Simulation summary

LaNiO2(OH) in Pmc2_1, #26 was studied in r2SCAN+U, where its calculated density equals 6.35 g cm⁻³ and its energy above the lowest-energy combination of other phases equals 118 meV per atom.